Calculated properties

Q: What does r2SCAN + SOC give for BaAg2SnTeS3 (space group P1) (remark: The undoped crystal's own electrons and holes change the coefficient by 10 μV/K or more up to 10¹⁸ per cm³ at 900 K, and the second set's often at heavier doping and lower temperature too. Those values hang on the gap, and on giving electrons and holes the same relaxation time. r2SCAN usually makes a gap too narrow. HSE06 gives these bands a gap of 1.31 eV)?
A: The σ/τ (undoped, best-conducting axis, 600 K) is 0.0014 ×10¹⁸ per Ω m s, the σ/τ (undoped, best-conducting axis, 900 K) is 0.042 ×10¹⁸ per Ω m s, the undoped electrical conductivity normalised by relaxation time τ (second principal axis, 600 K) is 0.0010 ×10¹⁸ per Ω m s, the undoped electrical conductivity normalised by relaxation time τ (second principal axis, 900 K) is 0.029 ×10¹⁸ per Ω m s, the intrinsic conductivity per relaxation time σ/τ at 600 K along the least conductive axis is 0.00062 ×10¹⁸ per Ω m s and the intrinsic conductivity per relaxation time σ/τ at 900 K along the least conductive axis is 0.017 ×10¹⁸ per Ω m s.